Simulation summary

- AcMnO₃ (Pm3̄m): DFT (r2SCAN) unit-cell volume 62.20 Å³, number of formula units Z 1
- Ag₂CdSnSe₂S₂ (C2): DFT (r2SCAN) unit-cell volume (Z = 2) 419.8 Å³
- ordered AgAl₀.₂₅Ga₀.₇₅O₂ (P3̄m1): DFT-PBE unit-cell volume (16 atoms) 195.6 Å³
- Sn2CAs4 (Aea2): PET-OMat-S (machine-learned potential) unit-cell volume 800.9 Å³, number of atoms in the cell 28, volume per atom 28.60 Å³
- Na₂(ClO₄)₂·H₂O (C2/c): r²SCAN+rVV10 unit-cell volume (Z = 4) 714.0 Å³
- RbBrCl₄ (C2/m): r²SCAN+rVV10 unit-cell volume (12 atoms) 364.6 Å³, volume per atom 30.38 Å³
- Gd₂Rh₆BC (Fm3̄m): DFT-PBEsol unit-cell volume (Z = 4) 571.3 Å³
- Sr₂TiBiO₆ (R3̄): DFT (r2SCAN) unit-cell volume (hexagonal axes) 413.4 Å³, number of formula units Z 3
- BaMgZn₂Ga₂ (P3̄m1): r²SCAN+SOC unit-cell volume (6 atoms) 132.6 Å³
- Zr₂Ru₂Ir₃Rh (Fmmm): DFT-PBEsol unit-cell volume 481.8 Å³, number of atoms in the cell 32
- GdMn₂B₆ (Immm): DFT (r2SCAN) unit-cell volume 165.6 Å³, number of formula units Z 2
- Sr3Te2Se (P-3m1): r²SCAN+rVV10 unit-cell volume (6 atoms) 208.3 Å³